Task: estimate the r2SCAN+rVV10 result for amorphous Al20.6Si19.8O37.5N22 (remark: a learned potential made the glass).
Answer: density 2.937 g/cm³, Young's modulus 163.546 GPa, mean coordination of the cations 4.191, mean bond length 1.766 Å and formation energy -2.309 eV/atom

Task: estimate the DFT (r2SCAN) result for Ti3Si2 [P4/mbm].
Answer: density 4.38 g/cm³, energy above competing phases 13 meV/atom, cohesive energy 5.47 eV/atom and states at Fermi level 0.75 per eV per atom

Task: estimate the DFT (r2SCAN) result for Cs4O4Sn [P-421c, #114].
Answer: density 4.97 g/cm³, energy above competing phases 48 meV/atom and cohesive energy 3.50 eV/atom

Q: What does DFT (r2SCAN) give for amorphous iron-chromium-boron (73 at.% Fe, 16 at.% Cr and 11 at.% B) (remark: a learned potential made the glass)?
A: The density is 7.27 g/cm³.

Q: What does r2SCAN+rVV10 give for NbAlB4 [P6/mmm]?
A: The density is 5.11 g/cm³, the energy above competing phases is 18 meV/atom, the cohesive energy is 6.38 eV/atom and the states at Fermi level is 0.12 per eV per atom.

Task: estimate the DFT (r2SCAN) result for amorphous Co73Zr20Cr7 (remark: a learned potential made the glass).
Answer: density 8.098 g/cm³ and formation energy 0.022 eV/atom

Q: What does DFT (r2SCAN) give for rocksalt tantalum monocarbide [Fm-3m, #225]?
A: The density is 14.43 g/cm³, the energy above competing phases is -30 meV/atom, the cohesive energy is 8.47 eV/atom and the states at Fermi level is 0.30 per eV per atom.
Experimentally, TaC (Fm-3m) has a density of 14.5 g/cm³ (cubic, 293 K) and a cohesive energy of 1635 kJ/mol (B1).

Q: What does r2SCAN+rVV10 give for PbFCl-type strontium fluoride chloride?
A: The density is 4.05 g/cm³, the energy above competing phases is -63 meV/atom and the cohesive energy is 5.06 eV/atom.

Q: What does r2SCAN+rVV10 give for amorphous Al50Si50 oxynitride with 19% N (remark: a learned potential made the glass)?
A: The density is 2.847 g/cm³, the Young's modulus is 128.627 GPa, the mean coordination of the cations is 4.219, the mean bond length is 1.747 Å and the formation energy is -2.649 eV/atom.

Task: estimate the DFT (r2SCAN) result for AuCdCsS2 [Cmme, #67].
Answer: density 5.84 g/cm³, energy above competing phases -12 meV/atom and cohesive energy 3.10 eV/atom

Q: What does r2SCAN+rVV10 give for MgHg3S4 [I-42m]?
A: The density is 6.33 g/cm³, the energy above competing phases is 53 meV/atom and the cohesive energy is 2.60 eV/atom.

Q: What does r2SCAN+rVV10 give for Cl4ORe [I4, #79]?
A: The density is 4.11 g/cm³, the energy above competing phases is -34 meV/atom and the cohesive energy is 3.75 eV/atom.
Experiment gives Cl4ORe (phase not stated) a density of 3.76 g/cm³.